Task: estimate the r2SCAN+U result for Cu5Mn2O2(PO4)4 (space group C2).
Answer: energy above hull 2 meV/atom and density 4.27 g/cm³

Task: estimate the r2SCAN result for MgGaAlO4 (space group P4_122).
Answer: energy above hull 55 meV/atom, cohesive energy 5.57 eV/atom and density 4.52 g/cm³

Q: What does r2SCAN+U give for Co(BF4)F (space group C2/c)?
A: The energy above hull is 0.0 meV/atom and the density is 3.07 g/cm³.

Q: What does r2SCAN+U give for Na3LiPu2O6 (space group C2/m)?
A: The energy above hull is 39 meV/atom and the density is 6.76 g/cm³.

Q: What does r2SCAN+U give for K3Na3PuI8 (space group R-3m)?
A: The energy above hull is 11 meV/atom and the density is 3.86 g/cm³.

Q: What does r2SCAN give for Tl2ReF6 (space group P-3m1)?
A: The energy above hull is 0.0 meV/atom, the cohesive energy is 4.13 eV/atom, the density is 7.87 g/cm³ and the formation energy with spin-orbit coupling is -2.192 eV/atom.

Task: estimate the r2SCAN result for TlPrMo2O8 (space group P4/nnc) (remark: 4f levels left out).
Answer: energy above hull 0.0 meV/atom, density 5.76 g/cm³ and formation energy with spin-orbit coupling -2.405 eV/atom

Q: What does r2SCAN give for CuMnOSe (space group P4/nmm)?
A: The energy above hull is 424 meV/atom, the cohesive energy is 3.81 eV/atom and the density is 5.14 g/cm³.

Q: What does r2SCAN+rVV10 give for CsLa2Ag3S5 (space group Cmcm)?
A: The energy above hull is 0.0 meV/atom, the cohesive energy is 4.56 eV/atom and the density is 5.35 g/cm³.

Q: What does r2SCAN+rVV10 give for AcP2 (space group Cc)?
A: The energy above hull is 0.0 meV/atom, the cohesive energy is 4.89 eV/atom, the density is 6.35 g/cm³ and the formation energy with spin-orbit coupling is -1.241 eV/atom.

Q: What does r2SCAN give for Li5SiP3 (space group Cc)?
A: The energy above hull is 33 meV/atom, the cohesive energy is 3.22 eV/atom and the density is 1.68 g/cm³.

Task: estimate the r2SCAN result for Cs2U3Po2O14 (space group P-1).
Answer: energy above hull 20 meV/atom, cohesive energy 5.46 eV/atom, density 6.71 g/cm³ and formation energy with spin-orbit coupling -2.482 eV/atom

Task: estimate the r2SCAN+U result for Lu2Co(SO4)2(TeO3)2 (space group P-1).
Answer: energy above hull 0.0 meV/atom, density 5.31 g/cm³ and formation energy with spin-orbit coupling -2.111 eV/atom

Task: estimate the r2SCAN+U+rVV10 result for TlTiSnCl6 (space group C2/c).
Answer: energy above hull 44 meV/atom, density 3.71 g/cm³ and formation energy with spin-orbit coupling -1.432 eV/atom

Task: estimate the r2SCAN+rVV10 result for CsNa3I4 (space group Cmmm).
Answer: energy above hull 67 meV/atom, cohesive energy 2.74 eV/atom, density 3.79 g/cm³ and formation energy with spin-orbit coupling -1.474 eV/atom

Q: What does r2SCAN+rVV10 give for UBr2F (space group R3m)?
A: The energy above hull is 0.0 meV/atom, the cohesive energy is 4.99 eV/atom, the density is 6.59 g/cm³ and the formation energy with spin-orbit coupling is -2.480 eV/atom.